Computed values

* tetragonal FeBeSi (#129): r²SCAN Young's modulus 365 GPa